Calculated properties

Y2RhIr (P4/mmm) by DFT (r2SCAN) → Y 4d contribution to N(EF) in states per eV per Y atom 0.22, Rh 4d contribution to N(EF) in states per eV per Rh atom 0.56, Ir 5d contribution to N(EF) in states per eV per Ir atom 0.43